With r2SCAN+rVV10, we obtain for Ta2NiSe4 (P3m1) a magnetic moment of 0.00 μB per formula unit.
With DFT (r2SCAN), we obtain for PdMnSr4O8 (Cmmm) (remark: the magnetic order is undecided) a magnetic moment of 3.11 μB per formula unit.